crystal & space group & system & functional & remark & result \\
\hline
rock-salt RbH & - & CB electrons & HSE06 with spin–orbit coupling & - & thermopower at 600 K for a doping level of 1e+18 cm⁻³ -611 uV/K; thermopower at 600 K for a doping level of 1e+19 cm⁻³ -413 uV/K; thermopower at 600 K for a doping level of 1e+20 cm⁻³ -222 uV/K; thermopower at 600 K for a doping level of 1e+21 cm⁻³ -74 uV/K \\
EuMn$_7$O$_{12}$ & Im$\bar{3}$ & - & hybrid DFT (HSE06) & - & calculated E$_{gap}$ 0.00 eV \\
In$_2$Si$_2$O$_7$ & C2/m & In antisite on the Si site (In$_{Si}$) & hybrid DFT (HSE06) & further charges may be stable & acceptor level (0/−) above E$_v$ 1.32 eV; acceptor level (0/−) below E$_c$ 3.40 eV \\
BaSrTe4 & P4/nbm & - & r²SCAN with spin–orbit coupling & The undoped crystal's own electrons and holes change the coefficient by 10 μV/K or more up to 10¹⁸ per cm³ at 600 K and up to 10¹⁹ at 900 K, and the second set's often at heavier doping and lower temperature too. Those values hang on the gap, and on giving electrons and holes the same relaxation time. r2SCAN usually makes a gap too narrow. HSE06 gives these bands a gap of 0.94 eV & undoped conductivity σ along lattice vector a divided by scattering time τ at 300 K 4.8e-05 ×10¹⁸ per Ω m s; undoped conductivity σ along lattice vector a divided by scattering time τ at 600 K 0.045 ×10¹⁸ per Ω m s; undoped conductivity σ along lattice vector a divided by scattering time τ at 900 K 0.57 ×10¹⁸ per Ω m s; c-axis electrical conductivity per relaxation time σ/τ of the undoped material at 300 K 7.7e-06 ×10¹⁸ per Ω m s; c-axis electrical conductivity per relaxation time σ/τ of the undoped material at 600 K 0.0061 ×10¹⁸ per Ω m s; c-axis electrical conductivity per relaxation time σ/τ of the undoped material at 900 K 0.064 ×10¹⁸ per Ω m s \\